At the PBEsol+DMFT level, Ti3Se5Te [R3, no. 146] shows a γ_el of 5.949 mJ/(mol K²).
At the PBEsol+DMFT level, TiTaCo2Al4 [P4mm, no. 99] shows a γ_el of 14.840 mJ/(mol K²).
At the r2SCAN+rVV10 level, Mn3PtS8 [R-3m] shows a phonon entropy S_ph(50 K) of 23 J/(mol K), a phonon entropy S_ph(100 K) of 79 J/(mol K), a phonon entropy S_ph(200 K) of 203 J/(mol K), a phonon entropy S_ph(298 K) of 302 J/(mol K), a phonon entropy S_ph(600 K) of 497 J/(mol K) and a phonon entropy S_ph(1000 K) of 647 J/(mol K).
At the r²SCAN level, La3PtGe [Pnma, no. 62] shows an energy above the convex hull of 62 meV atom⁻¹, a cohesive energy (E_coh) of 5.20 eV atom⁻¹, an electronic DOS g(E_F) of 0.82 per eV per atom, a bare electronic specific heat coefficient γ of 9.70 mJ/(mol K²), a theoretical density of 7.63 g cm⁻³ and an E_form (SOC) of -0.920 eV atom⁻¹.
At the PBEsol+DMFT level, TiRhIr2Al8 [P4/mmm, no. 123] shows a γ_el of 13.40 mJ/(mol K²).
At the PBEsol+DMFT level, Ti2AgAu5 [Cmmm, no. 65] shows a γ_el of 21.904 mJ/(mol K²).
As measured, unstrained NbCo2 (MgCu2 type, Fd-3m) has a Sommerfeld coefficient of 18.9 mJ/(mol K²). According to PBEsol+DMFT, NbCo2 [P63/mmc, no. 194] (-1.5% [0001] uniaxial strain) has a γ_el of 16.683 mJ/(mol K²).
According to r²SCAN, V6MnAl [Pm-3, no. 200] has an energy above the convex hull of 54 meV atom⁻¹, a cohesive energy (E_coh) of 4.50 eV atom⁻¹, an electronic DOS g(E_F) of 0.49 per eV per atom, a bare electronic specific heat coefficient γ of 9.20 mJ/(mol K²) and a theoretical density of 6.04 g cm⁻³.
At the r²SCAN level, Zr4C3 [C2/m, no. 12] shows an energy above the convex hull of 116 meV atom⁻¹, a cohesive energy (E_coh) of 7.33 eV atom⁻¹, an electronic DOS g(E_F) of 0.32 per eV per atom, a bare electronic specific heat coefficient γ of 5.18 mJ/(mol K²) and a theoretical density of 6.38 g cm⁻³.
According to PBEsol+DMFT, WCo4Rh4 [Cm, no. 8] has a γ_el of 50.715 mJ/(mol K²).
At the r²SCAN level, Zr6CoZn2 [P-62m, no. 189] shows an energy above the convex hull of 22 meV atom⁻¹, a cohesive energy (E_coh) of 4.84 eV atom⁻¹, an electronic DOS g(E_F) of 1.09 per eV per atom, a bare electronic specific heat coefficient γ of 23.13 mJ/(mol K²) and a theoretical density of 6.92 g cm⁻³.
According to r²SCAN, Ba2CaPd [Pnna, no. 52] has an energy above the convex hull of 23 meV atom⁻¹, a cohesive energy (E_coh) of 2.92 eV atom⁻¹, an electronic DOS g(E_F) of 0.43 per eV per atom, a bare electronic specific heat coefficient γ of 4.08 mJ/(mol K²) and a theoretical density of 3.82 g cm⁻³.
According to PBEsol+DMFT, Ag4Ni4Bi [I4/mmm, no. 139] (fixed Ag4Cd4Bi cell) has a γ_el of 358.20 mJ/(mol K²).
According to r²SCAN, Sr4YMg5 [P4/mmm, no. 123] has an energy above the convex hull of 41 meV atom⁻¹, a cohesive energy (E_coh) of 2.03 eV atom⁻¹, an electronic DOS g(E_F) of 0.84 per eV per atom, a bare electronic specific heat coefficient γ of 19.9 mJ/(mol K²) and a theoretical density of 2.68 g cm⁻³.
At the r²SCAN level, pyrochlore erbium stannate (Er2Sn2O7) shows a C_V at 50 K of 38 J/(mol K), a C_V at 100 K of 94 J/(mol K), a C_V at 200 K of 172 J/(mol K), a C_V at 298 K of 212 J/(mol K), a C_V at 600 K of 255 J/(mol K) and a C_V at 1000 K of 267 J/(mol K).
According to PET-OMAD-S (machine-learned potential), In5P4As [Imm2] has a min. optical phonon freq. at Γ (imag. as negative) of 50.15 1/cm, a coefficient of linear expansion at 300 K averaged over the three principal axes of 3.611 ppm/K, a heat-capacity-weighted average of the mode Grüneisen parameters at 300 K of 0.463, a Cp (300 K) of 228.9 J/(mol K) and an absolute entropy at 298.15 K of 338.6 J/(mol K).